First-principles data

Compound  Symmetry  Case  experiment  Functional  Remark  Result
tetragonal HfTiAuIn  P4mm, no. 99  -  -  r2SCAN  -  energy above hull 84 meV/atom; cohesive energy 4.56 eV/atom; states at Fermi level 0.71 per eV per atom; unenhanced Sommerfeld coefficient 6.68 mJ/(mol K²); density 11.67 g/cm³; formation energy with spin-orbit coupling -0.367 eV/atom
monoclinic Mg₄Ag₅Au  C2/m, no. 12  -  -  r2SCAN  -  energy above hull 31 meV/atom; cohesive energy 2.70 eV/atom; states at Fermi level 0.27 per eV per atom; unenhanced Sommerfeld coefficient 6.4 mJ/(mol K²); density 7.81 g/cm³; formation energy with spin-orbit coupling -0.239 eV/atom
Am4NiCu3  Pm  -  -  r2SCAN  -  energy above hull 19 meV/atom; cohesive energy 3.29 eV/atom; states at Fermi level 0.78 per eV per atom; unenhanced Sommerfeld coefficient 14.80 mJ/(mol K²); density 11.3 g/cm³; formation energy with spin-orbit coupling -0.128 eV/atom
CuAsO4  C2/m  -  -  r²SCAN+rVV10  -  vibrational entropy (50 K) 5.4 J/(mol K); vibrational entropy (100 K) 19.8 J/(mol K); vibrational entropy (200 K) 56.4 J/(mol K); vibrational entropy (298 K) 91.8 J/(mol K); vibrational entropy (600 K) 176.4 J/(mol K); vibrational entropy (1000 K) 247.8 J/(mol K)
tetragonal V₅Ge₂As  I4/mcm, no. 140  -  -  r2SCAN  -  energy above hull 91 meV/atom; cohesive energy 4.64 eV/atom; states at Fermi level 0.77 per eV per atom; unenhanced Sommerfeld coefficient 14.56 mJ/(mol K²); density 7.18 g/cm³
monoclinic ScYAl₂N₄  P2/m, no. 10  -  -  PET-OMAD-S (machine-learned potential)  -  lowest optical phonon at the zone centre (negative if imaginary) 114.6 cm⁻¹; mean linear thermal expansion coefficient at 300 K 10.80 10⁻⁶/K; mean Grüneisen parameter at 300 K 2.172; heat capacity at constant pressure at 300 K 153.44 J/(mol K); entropy at 298.15 K 128.72 J/(mol K)
Fe4CoSn4  I4/m  -  -  PBEsol+DMFT  -  electronic heat capacity coefficient γ 185.76 mJ/(mol K²)
cubic AuGaAl  F4̄3m, no. 216  -  -  r2SCAN  -  energy above hull 3 meV/atom; cohesive energy 3.64 eV/atom; states at Fermi level 0.28 per eV per atom; unenhanced Sommerfeld coefficient 1.98 mJ/(mol K²); density 8.90 g/cm³; formation energy with spin-orbit coupling -0.391 eV/atom
tetragonal Sc₃Mg₄Ag  P4/mmm, no. 123  -  -  r2SCAN  -  energy above hull 25 meV/atom; cohesive energy 2.80 eV/atom; states at Fermi level 0.70 per eV per atom; unenhanced Sommerfeld coefficient 13.28 mJ/(mol K²); density 3.22 g/cm³
AgHfSi2O7  C2  -  -  r2SCAN  -  isochoric heat capacity (50 K) 35 J/(mol K); isochoric heat capacity (100 K) 81 J/(mol K); isochoric heat capacity (200 K) 148 J/(mol K); isochoric heat capacity (298 K) 189 J/(mol K); isochoric heat capacity (600 K) 243 J/(mol K); isochoric heat capacity (1000 K) 262 J/(mol K)
orthorhombic Ni₅AlSi₂  Pbam, no. 55  -  -  r2SCAN  -  energy above hull 80 meV/atom; cohesive energy 5.01 eV/atom; states at Fermi level 0.48 per eV per atom; unenhanced Sommerfeld coefficient 9.12 mJ/(mol K²); density 7.21 g/cm³
AlSi8S  P-3m1  -  -  r²SCAN+rVV10, harmonic, at constant volume  -  harmonic heat capacity at 298 K by r2SCAN 199 J/(mol K)
trigonal InGa₃N₄  P3m1, no. 156  -  -  r2SCAN  -  isochoric heat capacity (50 K) 20.8 J/(mol K); isochoric heat capacity (100 K) 58.4 J/(mol K); isochoric heat capacity (200 K) 111.2 J/(mol K); isochoric heat capacity (298 K) 144.8 J/(mol K); isochoric heat capacity (600 K) 182.4 J/(mol K); isochoric heat capacity (1000 K) 192.8 J/(mol K)
C15 NbCr₂  -  -  heat capacity 17.45 cal/(mol K) (298 K)  r2SCAN  -  heat capacity at constant pressure at 300 K 70.8 J/(mol K); specific heat at 300 K 0.359 J/(g K); electrons part of heat capacity 2.1 J/(mol K)
Sn₀.₇₅Al₀.₁₇In₀.₀₈Ox glass  -  -  -  r²SCAN+rVV10  a learned potential made the glass  vibrational entropy at 300 K 2.25 k_B per atom; zero-point energy 71.6 meV/atom
orthorhombic Y₇Ni₂TeSe  Imm2, no. 44  ε_[001] = -1%, uniaxial  -  PBEsol+DMFT  -  electronic heat capacity coefficient γ 20.75 mJ/(mol K²)
orthorhombic HfZr₂NiIr₂Al₃  Amm2, no. 38  -  -  r2SCAN  -  energy above hull 18 meV/atom; cohesive energy 6.17 eV/atom; states at Fermi level 0.42 per eV per atom; unenhanced Sommerfeld coefficient 8.82 mJ/(mol K²); density 9.77 g/cm³; formation energy with spin-orbit coupling -0.906 eV/atom
tetragonal LaNi₂P₂  I4/mmm, no. 139  -  -  PBEsol  -  lowest optical phonon at the zone centre (negative if imaginary) 98.91 cm⁻¹; mean linear thermal expansion coefficient at 300 K 14.08 10⁻⁶/K; mean Grüneisen parameter at 300 K 2.245; heat capacity at constant pressure at 300 K 118.80 J/(mol K); entropy at 298.15 K 149.90 J/(mol K)
Hf4Sn2CN  P-3m1  -  -  r2SCAN  -  energy above hull 34 meV/atom; cohesive energy 6.51 eV/atom; states at Fermi level 0.32 per eV per atom; unenhanced Sommerfeld coefficient 5.92 mJ/(mol K²); density 11.97 g/cm³; formation energy with spin-orbit coupling -0.961 eV/atom
SrSe2F10  C2/c  -  -  r²SCAN+rVV10  -  isochoric heat capacity (50 K) 65 J/(mol K); isochoric heat capacity (100 K) 138 J/(mol K); isochoric heat capacity (200 K) 228 J/(mol K); isochoric heat capacity (298 K) 270 J/(mol K); isochoric heat capacity (600 K) 308 J/(mol K); isochoric heat capacity (1000 K) 318 J/(mol K)
hexagonal BaPd  P6₃/mmc, no. 194  -  -  r2SCAN  -  energy above hull 0.0 meV/atom; cohesive energy 3.66 eV/atom; states at Fermi level 0.23 per eV per atom; unenhanced Sommerfeld coefficient 1.10 mJ/(mol K²); density 6.50 g/cm³
hexagonal GdPdPtIn  P6₃mc, no. 186  -  -  r2SCAN  -  energy above hull 0.0 meV/atom; cohesive energy 5.00 eV/atom; states at Fermi level 0.52 per eV per atom; unenhanced Sommerfeld coefficient 4.92 mJ/(mol K²); density 11.62 g/cm³; formation energy with spin-orbit coupling -0.937 eV/atom
hexagonal CaF₂  P6/mmm, no. 191  -  CaF2 (fluorite, Fm-3m): standard entropy 68.87 J/(mol K) (298 K)  a learned potential, harmonic, on a structure that the potential relaxed and DFT didn't  -  ratio of the lowest phonon gap's upper edge to its lower (1 if there is no gap) by a learned potential 1; zero-point energy by a learned potential 46.4 meV per atom; vibrational entropy at 298 K by a learned potential 73.2 J/(mol K)
tetragonal TiAl₃  I4/mmm, no. 139  -  -  ab initio molecular dynamics (r²SCAN, at a learned potential's melting point)  -  heat of fusion by ab initio dynamics 132.8 kJ/mol; change of volume on melting 9.1 %; volume of the crystal at the calculated melting point, by ab initio dynamics 16.96 Å³ per atom; density of the melt at the calculated melting point, by ab initio dynamics 2.89 g/cm³; mean diffusion coefficient of the melt's atoms at the calculated melting point, by ab initio dynamics 3.5 10⁻⁵ cm²/s; density of states at the Fermi level of the melt at the calculated melting point, by ab initio dynamics 0.67 per eV and atom